Calculations on LiSbSe2 [No. 15] with r2SCAN+rVV10 yield a D_calc of 5.05 g/cm³, an energy above the convex hull of competing phases of -3 meV per atom and a cohesive energy of 3.17 eV/atom.